{"formula": "KAcHfO4", "sg": "I4mm", "xc": "r²SCAN", "volume of the unit cell (14 atoms) [Å³]": 218.5, "volume per atom [Å³]": 15.61}
{"formula": "CuAlS2", "sg": "P63/mmc", "xc": "vdW-DF-C09", "volume of the unit cell (8 atoms) [Å³]": 148.2}
{"formula": "ordered Ba0.5Sr0.5F2", "sg": "P4/mmm", "xc": "PBE", "volume of the unit cell [Å³]": 111.9, "number of atoms in the cell": 6, "volume per atom [Å³]": 18.65}
{"formula": "TiTa2B2", "sg": "P4/mbm", "xc": "r²SCAN", "unit cell volume (10 atoms) [Å³]": 121.5}
{"formula": "TlCdTeBr", "sg": "P3m1", "xc": "r2SCAN+rVV10", "unit cell volume (4 atoms) [Å³]": 142.4, "volume per atom [Å³]": 35.59}
{"formula": "zinc-blende GaAs", "sg": "F-43m", "xc": "RPBE", "unit cell volume [Å³]": 200.5, "number of atoms in the cell": 8}
{"formula": "Co2Ni4Pt3", "sg": "C2/m", "xc": "r²SCAN", "unit-cell volume (18 atoms) [Å³]": 222.5, "volume per atom [Å³]": 12.36}
{"formula": "chondrodite Mg5Si2O8F2", "xc": "r²SCAN", "volume of the conventional unit cell (Z = 2) [Å³]": 355.3, "volume per atom [Å³]": 10.45}